[SevenNet-l3i5 (machine-learned potential)] Cd4HgTe5 (cadmium mercury telluride) [#44]: volume of the unit cell = 730.1 Å³, number of formula units Z = 2
[LDA] Rb2PbPBr [Cmmm]: volume of the unit cell (10 atoms) = 348.1 Å³, volume per atom = 34.81 Å³
[r²SCAN] Y4CoSi2 (yttrium cobalt silicide) [#4]: volume of the unit cell = 984.5 Å³, number of formula units Z = 6
[r2SCAN+rVV10] HfBe12 [I4/mmm]: volume of the unit cell = 231.7 Å³, number of formula units Z = 2, volume per atom = 8.910 Å³
[r2SCAN+rVV10] Ca2Zn5Ge3 (calcium zinc germanide) [#72]: volume of the unit cell (40 atoms) = 735.2 Å³
[r2SCAN+rVV10] Ag2BeSiSe2S2 [#1]: volume of the unit cell = 162.9 Å³, number of atoms in the cell = 8, volume per atom = 20.36 Å³
[rev-vdW-DF2] TaNb2ReS8 (tantalum niobium rhenium sulfide) [#10]: volume of the unit cell (Z = 1) = 226.8 Å³
[PBEsol] Y2VPO8 [#119]: volume of the unit cell = 301.0 Å³, number of formula units Z = 2
[r²SCAN] AgTaWO6 (silver tantalum tungsten oxide) [#44]: volume of the unit cell (36 atoms) = 555.5 Å³, volume per atom = 15.43 Å³
[r2SCAN+rVV10] cadmium cyanamide [#166]: volume of the unit cell (hexagonal axes) = 156.4 Å³, number of atoms in the cell = 12
[SevenNet-0 (machine-learned potential)] Hf3TiO8 (hafnium titanium oxide) [#25]: volume of the unit cell = 293.3 Å³, number of formula units Z = 2, volume per atom = 12.22 Å³
[B3LYP] monticellite (calcium magnesium orthosilicate): volume of the unit cell (28 atoms) = 347.8 Å³
[PBEsol] BaMn2Sb2 (barium manganese antimonide) [#139] (remark: not the ground state): volume of the unit cell = 246.3 Å³, number of formula units Z = 2
[r2SCAN+rVV10] trinickel tetraselenide [#166]: volume of the unit cell (hexagonal axes) = 360.4 Å³, number of atoms in the cell = 21
[r²SCAN] RhPd2Pt6 intermetallic [#12]: volume of the unit cell = 273.8 Å³, number of formula units Z = 2
[PBEsol] cubic KTO: volume of the unit cell = 63.56 Å³, number of formula units Z = 1
[r²SCAN] MnFeGa intermetallic [#194]: volume of the unit cell = 79.92 Å³, number of formula units Z = 2
[HSE06+D3(BJ)] ReMo2S5Te [#8]: volume of the unit cell = 314.8 Å³, number of atoms in the cell = 18
[r²SCAN] Y2ScPdO (yttrium scandium palladium oxide) [#123]: volume of the unit cell = 96.20 Å³, number of formula units Z = 1
[r²SCAN] wurtzite indium(III) antimonide: volume of the unit cell (4 atoms) = 140.8 Å³
[MS-PBEl] MgCu5S5Se [#156]: volume of the unit cell (12 atoms) = 225.7 Å³
[PBEsol] CdZnTe2 (cadmium zinc telluride) [#115]: volume of the unit cell = 122.8 Å³, number of formula units Z = 1, volume per atom = 30.71 Å³
[r²SCAN] V3PdCu intermetallic [#129]: volume of the unit cell (10 atoms) = 133.7 Å³
[PBEsol] GeSiO4 [#109]: volume of the unit cell = 207.1 Å³, number of formula units Z = 4
[LDA] TiGeC2 [#186]: volume of the unit cell = 97.38 Å³, number of formula units Z = 2
[PET-MAD-S 1.6 (machine-learned potential)] GeBiSbS4 [#119]: volume of the unit cell = 334.9 Å³, number of formula units Z = 2
[PBEsol] ZrTa7C4 (zirconium tantalum carbide) [#6]: volume of the unit cell (Z = 1) = 167.1 Å³
[HSE06] CsLiZnS2 (cesium lithium zinc sulfide) [#15]: volume of the unit cell (20 atoms) = 472.8 Å³
[r²SCAN] Hf2Co4P3 [P-62m]: volume of the unit cell = 448.6 Å³, number of formula units Z = 4
[PBEsol] lutetium oxyfluoride [#166]: volume of the unit cell (hexagonal axes, Z = 6) = 220.9 Å³
[PET-OMAD-S+D3(BJ) (machine-learned potential)] 2H-YCuO2 [P63/mmc]: volume of the unit cell = 118.0 Å³, number of formula units Z = 2
[r2SCAN+U] AlCr(BO3)2 [#148]: volume of the unit cell (hexagonal axes) = 248.7 Å³, number of formula units Z = 3, volume per atom = 8.290 Å³